Simulation summary

[MACE-MPA-0 (machine-learned potential)] CoNiZr₄ [Cmme]: unit cell volume (24 atoms) = 446.1 Å³
[DFT (r2SCAN)] CaO₇Rb [Pm]: unit cell volume (Z = 1) = 130.9 Å³, volume per atom = 14.54 Å³
[DFT (r2SCAN)] AlSiY₂ [Amm2]: unit cell volume (8 atoms) = 187.7 Å³
[DFT (r2SCAN)] GaInN₅Sc₃ [Imm2]: unit cell volume (20 atoms) = 225.3 Å³
[MS0] AuBa₂CoN [P4/mmm]: cell volume = 116.5 Å³, number of formula units Z = 1
[DFT-PBE] InLuN₂ [P4/mmm]: cell volume (4 atoms) = 53.19 Å³
[DFT-PBEsol] Ta3Nb2Au [Cmmm]: volume of the unit cell = 208.0 Å³, number of atoms in the cell = 12
[DFT-PBEsol] AgKSc₂Se₄ [P2/m]: volume of the unit cell = 185.0 Å³, number of atoms in the cell = 8
[DFT (r2SCAN)] Hf₂MnN₅Ta [Cm]: unit cell volume = 230.9 Å³, number of atoms in the cell = 18, volume per atom = 12.83 Å³
[DFT-PBEsol] AlInO₃ [R3̄c]: volume of the conventional unit cell (hexagonal axes, 30 atoms) = 298.7 Å³
[BEEF-vdW] Mg₂Zn₆Zr [P6/mmm]: cell volume V (Z = 1) = 157.4 Å³, volume per atom = 17.49 Å³
[r²SCAN+rVV10] BaS₂ (barium disulfide) [C2/c]: volume of the conventional unit cell (12 atoms) = 350.3 Å³
[SevenNet-0 (machine-learned potential)] shandite (Ni₃Pb₂S₂): unit-cell volume (hexagonal axes) = 382.9 Å³, number of formula units Z = 3
[DFT (r2SCAN)] CuH₉KTc [P6̄m2]: volume of the unit cell (Z = 1) = 110.2 Å³
[DFT-PBEsol] AgCuNiSn [F4̄3m]: unit cell volume = 239.7 Å³, number of atoms in the cell = 16, volume per atom = 14.98 Å³
[DFT-PBEsol] Hf₆N₂TiZr [P4/mmm]: unit cell volume = 174.4 Å³, number of formula units Z = 1
[PET-MAD-S 1.6 (machine-learned potential)] AsBrSr₂ [R3̄m]: cell volume V (hexagonal axes, 12 atoms) = 396.4 Å³
[hybrid DFT (HSE06)] WC-type tantalum mononitride: conventional cell volume (Z = 1) = 21.34 Å³
[r²SCAN+rVV10] BNb₂S MAX phase: volume of the unit cell (Z = 2) = 112.9 Å³, volume per atom = 14.11 Å³
[optPBE-vdW] Ba₂CuZn [R3m]: unit cell volume (hexagonal axes) = 451.3 Å³, number of formula units Z = 3
[rev-vdW-DF2] HfS₆Zr [Pm]: conventional cell volume = 163.7 Å³, number of formula units Z = 1, volume per atom = 20.46 Å³
[r²SCAN+rVV10] CuPRa [P6₃/mmc]: unit-cell volume = 292.6 Å³, number of atoms in the cell = 12
[hybrid DFT (HSE06)] P₂PbZn [I4̄2d]: unit cell volume (16 atoms) = 383.2 Å³
[DFT (r2SCAN)] CaYZn₃ [Cmcm]: unit cell volume = 445.0 Å³, number of atoms in the cell = 20
[DFT (r2SCAN)] CaIr₅Si₃ [Pnma]: volume of the conventional unit cell (36 atoms) = 545.4 Å³
[r²SCAN+U] FeMn₂O₆ [P4̄2₁m]: unit cell volume = 170.3 Å³, number of formula units Z = 2
[DFT (r2SCAN)] IrMn₃Si [P2₁3]: cell volume V (Z = 4) = 278.0 Å³
[DFT-PBEsol] AlSi₂Sr [P3̄m1]: cell volume = 178.2 Å³, number of atoms in the cell = 8
[r²SCAN+SOC] As₈B₂Ga₅In [R3m]: conventional cell volume (hexagonal axes) = 1016 Å³, number of formula units Z = 3
[DFT (r2SCAN)] W₅Y [P2/m]: volume of the unit cell (6 atoms) = 103.3 Å³, volume per atom = 17.22 Å³
[r²SCAN+D4] α-GeTe [R3m]: unit-cell volume (hexagonal axes, Z = 3) = 167.9 Å³
[MACE-MPA-0 (machine-learned potential)] Ba₂HfO₁₀Si₂Zr [P1̄]: unit cell volume = 236.1 Å³, number of atoms in the cell = 16, volume per atom = 14.76 Å³